With r²SCAN, we obtain for tetragonal WCa$_{7}$O$_{7}$ (P4/nmm) a conventional cell volume of 419.1 Å³, a number of atoms in the cell of 30 and a volume per atom of 13.97 Å³.
With r²SCAN+D3(BJ), we obtain for V2AlN (P63/mmc) a conventional cell volume (8 atoms) of 90.41 Å³.
Calculations on cubic perovskite TiBaO$_{3}$ with GGA-PBE yield a conventional cell volume of 65.61 Å³, a number of atoms in the cell of 5 and a volume per atom of 13.12 Å³.
Calculations on hexagonal CrH (P6$_{3}$/mmc) with r²SCAN+rVV10 yield a conventional cell volume of 30.64 Å³ and a number of formula units Z of 2.
With PET-OMAD-S (machine-learned potential), we obtain for tetragonal Ga$_{2}$InTi$_{3}$ (P4/mmm) a conventional cell volume (6 atoms) of 97.46 Å³ and a volume per atom of 16.24 Å³.
With PET-MAD-S 1.6 (machine-learned potential), we obtain for BAlN2 (P3m1) a conventional cell volume of 32.83 Å³, a number of atoms in the cell of 4 and a volume per atom of 8.208 Å³.
With rev-vdW-DF2, we obtain for triclinic SnI$_{2}$Cl$_{6}$ (P-1) a conventional cell volume of 279.9 Å³ and a number of formula units Z of 1.
With r²SCAN, we obtain for orthorhombic ZrK$_{2}$Rb$_{2}$Po$_{4}$ (Pnma) a conventional cell volume of 1672 Å³ and a number of atoms in the cell of 36.
With BEEF-vdW, we obtain for orthorhombic AgLiPd$_{2}$Zr$_{2}$ (Amm2) a conventional cell volume (12 atoms) of 218.3 Å³.
Calculations on tetragonal NbNaO$_{2}$S (P4/mmm) with GGA-PBEsol yield a conventional cell volume of 76.12 Å³ and a number of formula units Z of 1.
With MS2, we obtain for Pb2RuTaO6 (P4/mmm) a conventional cell volume (Z = 1) of 128.9 Å³ and a volume per atom of 12.89 Å³.
With GGA-PBEsol, we obtain for monoclinic GaAl$_{2}$ScO$_{6}$ (Cm) a conventional cell volume (Z = 2) of 198.0 Å³.
With PET-MAD-S 1.6 (machine-learned potential), we obtain for orthorhombic ordered Ta$_{1.5}$Nb$_{2.5}$W$_{3}$ (Amm2) a conventional cell volume (28 atoms) of 479.5 Å³ and a volume per atom of 17.13 Å³.
Calculations on CaAu2GaAl (P4/nmm) with r²SCAN yield a conventional cell volume (10 atoms) of 201.6 Å³ and a volume per atom of 20.16 Å³.
With vdW-DF-cx, we obtain for trigonal Re$_{2}$W$_{2}$S$_{3}$Se$_{5}$ (P3m1) a conventional cell volume (12 atoms) of 230.0 Å³ and a volume per atom of 19.16 Å³.
With r²SCAN, we obtain for monoclinic InNa$_{3}$SiS$_{4}$ (P2$_{1}$) a conventional cell volume of 443.2 Å³ and a number of atoms in the cell of 18.